DFT results

formula; space group; observed; functional; remark; result
Cu4Ni2Hf3; No. 189; -; r2SCAN; -; "energy above the ground-state hull 8 meV/atom; crystal binding energy relative to isolated atoms 5.19 eV/atom; DOS(E_F) 0.50 per eV per atom; γ_bare 10.62 mJ/(mol K²); calculated density 11.48 g/cm3; spin-orbit-corrected formation energy per atom -0.310 eV/atom"
YPd4Au3O12; Im-3; -; r2SCAN; -; "energy above the ground-state hull 50 meV/atom; crystal binding energy relative to isolated atoms 4.04 eV/atom; DOS(E_F) 0.43 per eV per atom; γ_bare 20.4 mJ/(mol K²); calculated density 9.41 g/cm3; spin-orbit-corrected formation energy per atom -0.812 eV/atom"
Ga2MgSr6; No. 71; -; r2SCAN; -; "energy above the ground-state hull 27 meV/atom; crystal binding energy relative to isolated atoms 2.24 eV/atom; DOS(E_F) 0.63 per eV per atom; γ_bare 13.32 mJ/(mol K²); calculated density 3.17 g/cm3"
Zr3Hg; Pm-3n; -; r2SCAN; -; "energy above the ground-state hull 0.0 meV/atom; crystal binding energy relative to isolated atoms 4.60 eV/atom; DOS(E_F) 0.73 per eV per atom; γ_bare 6.88 mJ/(mol K²); calculated density 9.04 g/cm3; spin-orbit-corrected formation energy per atom -0.263 eV/atom"
ZnRhNb2; No. 47; -; r2SCAN; -; "energy above the ground-state hull 67 meV/atom; crystal binding energy relative to isolated atoms 5.25 eV/atom; DOS(E_F) 0.57 per eV per atom; γ_bare 5.36 mJ/(mol K²); calculated density 9.38 g/cm3"
Bi3PdBa2; No. 25; -; r²SCAN+rVV10; -; "energy above the ground-state hull 82 meV/atom; crystal binding energy relative to isolated atoms 3.55 eV/atom; DOS(E_F) 0.37 per eV per atom; γ_bare 5.16 mJ/(mol K²); calculated density 7.94 g/cm3; spin-orbit-corrected formation energy per atom -0.797 eV/atom"
Sn2CoSr; No. 63; -; r2SCAN; -; "energy above the ground-state hull 155 meV/atom; crystal binding energy relative to isolated atoms 3.56 eV/atom; DOS(E_F) 0.46 per eV per atom; γ_bare 4.36 mJ/(mol K²); calculated density 6.71 g/cm3; spin-orbit-corrected formation energy per atom -0.298 eV/atom"
AgCuYSi2; No. 119; -; r2SCAN; -; "energy above the ground-state hull 43 meV/atom; crystal binding energy relative to isolated atoms 4.53 eV/atom; DOS(E_F) 0.19 per eV per atom; γ_bare 2.30 mJ/(mol K²); calculated density 6.17 g/cm3"
Al3Cr; No. 139; -; r2SCAN; -; "energy above the ground-state hull 20 meV/atom; crystal binding energy relative to isolated atoms 3.75 eV/atom; DOS(E_F) 0.23 per eV per atom; γ_bare 2.16 mJ/(mol K²); calculated density 3.74 g/cm3"
CsCuI2Cl6; P-1; -; r²SCAN+rVV10; -; "energy above the ground-state hull 76 meV/atom; crystal binding energy relative to isolated atoms 2.40 eV/atom; DOS(E_F) 0.33 per eV per atom; γ_bare 7.7 mJ/(mol K²); calculated density 3.59 g/cm3; spin-orbit-corrected formation energy per atom -0.833 eV/atom"
Au14MnSb; No. 38; -; r2SCAN; -; "energy above the ground-state hull 58 meV/atom; crystal binding energy relative to isolated atoms 3.37 eV/atom; DOS(E_F) 0.29 per eV per atom; γ_bare 11.0 mJ/(mol K²); calculated density 17.06 g/cm3; spin-orbit-corrected formation energy per atom -0.008 eV/atom"
GaPtDy; No. 62; -; r2SCAN; 4f levels left out; "energy above the ground-state hull 0.0 meV/atom; DOS(E_F) 0.49 per eV per atom; γ_bare 3.48 mJ/(mol K²); calculated density 12.27 g/cm3; spin-orbit-corrected formation energy per atom -1.210 eV/atom"
Ga2In4Sr; No. 65; -; r2SCAN; -; "energy above the ground-state hull 83 meV/atom; crystal binding energy relative to isolated atoms 2.68 eV/atom; DOS(E_F) 0.47 per eV per atom; γ_bare 7.77 mJ/(mol K²); calculated density 6.38 g/cm3"
ZnScY2; No. 44; -; r2SCAN; -; "energy above the ground-state hull 46 meV/atom; crystal binding energy relative to isolated atoms 3.60 eV/atom; DOS(E_F) 0.95 per eV per atom; γ_bare 8.96 mJ/(mol K²); calculated density 4.65 g/cm3"
CsAgCmSe3; No. 63; -; r²SCAN+rVV10; -; "energy above the ground-state hull 58 meV/atom; crystal binding energy relative to isolated atoms 3.99 eV/atom; DOS(E_F) 0.57 per eV per atom; γ_bare 1.61 ×10⁻⁴ k_B/K per atom; calculated density 6.64 g/cm3; total magnetic moment 6.01 μB per formula unit"
Ti4C2ON; No. 166; -; r2SCAN; -; "energy above the ground-state hull 22 meV/atom; crystal binding energy relative to isolated atoms 6.92 eV/atom; DOS(E_F) 0.42 per eV per atom; γ_bare 7.84 mJ/(mol K²); calculated density 5.15 g/cm3"
Zn2CuCa; No. 160; -; r2SCAN; -; "energy above the ground-state hull 40 meV/atom; crystal binding energy relative to isolated atoms 2.45 eV/atom; DOS(E_F) 0.43 per eV per atom; γ_bare 4.00 mJ/(mol K²); calculated density 4.95 g/cm3"
Ba5Mg4Ag4; I4/m; -; r2SCAN; -; "energy above the ground-state hull 34 meV/atom; crystal binding energy relative to isolated atoms 2.36 eV/atom; DOS(E_F) 0.78 per eV per atom; γ_bare 23.8 mJ/(mol K²); calculated density 4.75 g/cm3"
LaCaBa; No. 129; -; r2SCAN; -; "energy above the ground-state hull 34 meV/atom; crystal binding energy relative to isolated atoms 2.65 eV/atom; DOS(E_F) 0.98 per eV per atom; γ_bare 6.90 mJ/(mol K²); calculated density 3.60 g/cm3"
Ag5PdSr6; No. 65; -; r2SCAN; -; "energy above the ground-state hull 66 meV/atom; crystal binding energy relative to isolated atoms 2.72 eV/atom; DOS(E_F) 0.72 per eV per atom; γ_bare 20.3 mJ/(mol K²); calculated density 5.63 g/cm3"
Co5Mn3; No. 65; -; r2SCAN; -; "energy above the ground-state hull 18 meV/atom; crystal binding energy relative to isolated atoms 4.31 eV/atom; DOS(E_F) 0.41 per eV per atom; γ_bare 7.76 mJ/(mol K²); calculated density 8.22 g/cm3"
ZnSr3; No. 62; -; r2SCAN; -; "energy above the ground-state hull 11 meV/atom; crystal binding energy relative to isolated atoms 1.80 eV/atom; DOS(E_F) 0.81 per eV per atom; γ_bare 7.68 mJ/(mol K²); calculated density 3.13 g/cm3"
Pt2Ni12Si7; No. 174; -; r2SCAN; -; "energy above the ground-state hull 57 meV/atom; crystal binding energy relative to isolated atoms 5.26 eV/atom; DOS(E_F) 0.38 per eV per atom; γ_bare 18.9 mJ/(mol K²); calculated density 9.06 g/cm3; spin-orbit-corrected formation energy per atom -0.502 eV/atom"
LaMg6Ni6; Immm; -; r2SCAN; -; "energy above the ground-state hull 73 meV/atom; crystal binding energy relative to isolated atoms 3.34 eV/atom; DOS(E_F) 0.46 per eV per atom; γ_bare 14.3 mJ/(mol K²); calculated density 5.19 g/cm3"
ZnRuY2; No. 225; -; r2SCAN; -; "energy above the ground-state hull 29 meV/atom; crystal binding energy relative to isolated atoms 4.37 eV/atom; DOS(E_F) 0.60 per eV per atom; γ_bare 5.64 mJ/(mol K²); calculated density 6.86 g/cm3"
Mo8VNb3; No. 71; -; r2SCAN; -; "energy above the ground-state hull 11 meV/atom; crystal binding energy relative to isolated atoms 5.86 eV/atom; DOS(E_F) 0.47 per eV per atom; γ_bare 13.3 mJ/(mol K²); calculated density 9.51 g/cm3"
Sc6As2TeS3; No. 12; -; r2SCAN; -; "energy above the ground-state hull 54 meV/atom; crystal binding energy relative to isolated atoms 5.22 eV/atom; DOS(E_F) 0.39 per eV per atom; γ_bare 11.2 mJ/(mol K²); calculated density 4.48 g/cm3; spin-orbit-corrected formation energy per atom -1.794 eV/atom"
BiSn3Pd4La2; No. 115; -; r2SCAN; -; "energy above the ground-state hull 55 meV/atom; crystal binding energy relative to isolated atoms 4.44 eV/atom; DOS(E_F) 0.59 per eV per atom; γ_bare 14.0 mJ/(mol K²); calculated density 9.01 g/cm3; spin-orbit-corrected formation energy per atom -0.793 eV/atom"
rock-salt lanthanum arsenide (LaAs); -; cohesive energy = 1039 kJ/mol (heats of formation); r²SCAN+rVV10; -; "energy above the ground-state hull 0.0 meV/atom; crystal binding energy relative to isolated atoms 5.48 eV/atom; DOS(E_F) 0.02 per eV per atom; γ_bare 0.10 mJ/(mol K²); calculated density 6.03 g/cm3"
Al5Ni2MnTi2; No. 127; -; r2SCAN; -; "energy above the ground-state hull 76 meV/atom; crystal binding energy relative to isolated atoms 4.46 eV/atom; DOS(E_F) 0.46 per eV per atom; γ_bare 10.9 mJ/(mol K²); calculated density 4.66 g/cm3"
AlGaAg3; No. 63; -; r2SCAN; -; "energy above the ground-state hull 81 meV/atom; crystal binding energy relative to isolated atoms 2.98 eV/atom; DOS(E_F) 0.24 per eV per atom; γ_bare 2.85 mJ/(mol K²); calculated density 8.29 g/cm3"
In2Pt4Y3; No. 12; -; r2SCAN; -; "energy above the ground-state hull 90 meV/atom; crystal binding energy relative to isolated atoms 5.50 eV/atom; DOS(E_F) 0.53 per eV per atom; γ_bare 11.25 mJ/(mol K²); calculated density 10.87 g/cm3; spin-orbit-corrected formation energy per atom -1.040 eV/atom"